Computed values

Within r²SCAN, ordered W₀.₇₅Mo₀.₂₅Se₂ [P6̄m2] is found to have a mean electronic permittivity of 12.00, a mean static permittivity of 12.2, a mean polar phonon of 34 meV and a mean phonon of 24 meV.
Within r²SCAN, zirconium titanium oxide (Zr₂TiO₆) [P4₂/mnm] is found to have a mean electronic permittivity of 5.30, a mean static permittivity of 64.0, a mean polar phonon of 85 meV and a mean phonon of 45 meV.